With r2SCAN+D3(BJ), we obtain for C4H6N2O2Ge (Pmmn) a volume of the unit cell (30 atoms) of 329.8 Å³ and a volume per atom of 10.99 Å³. Calculations on spinel MnFe2O4 (Fd-3m) with r2SCAN+U yield a volume of the unit cell (56 atoms) of 621.0 Å³. With r2SCAN+rVV10, we obtain for Co3TiS5 (P-3m1) a cell volume V of 1077 Å³ and a number of formula units Z of 8. With MACE-MPA-0 (machine-learned potential), we obtain for Mn6IrPd (P-6m2) a unit-cell volume (8 atoms) of 100.0 Å³. Calculations on LuTaN2 (P63/mmc) with r2SCAN yield a unit-cell volume (8 atoms) of 92.37 Å³ and a volume per atom of 11.55 Å³. Calculations on cubic antiperovskite ZnFe₃C with r2SCAN+rVV10 yield a unit-cell volume of 54.99 Å³ and a number of atoms in the cell of 5. Calculations on CoFeLaP₂ (I-4m2) with PBEsol yield a cell volume V (Z = 2) of 153.3 Å³ and a volume per atom of 15.33 Å³. With MACE-MPA-0 (machine-learned potential), we obtain for V₂W₄CN (P-3m1) a unit cell volume (Z = 1) of 106.3 Å³. Calculations on HfLa₂CaO₆ (P2₁/c) with HSE06 yield a cell volume (Z = 2) of 289.2 Å³. Calculations on palladinite (PdO) with PBEsol yield a unit cell volume (4 atoms) of 49.15 Å³. With LDA, we obtain for GaInN₂ (P3m1) a unit-cell volume (4 atoms) of 52.78 Å³ and a volume per atom of 13.19 Å³. Calculations on Ni9SiSb2 (P4/mmm) with r2SCAN yield a unit cell volume of 142.2 Å³, a number of atoms in the cell of 12 and a volume per atom of 11.85 Å³.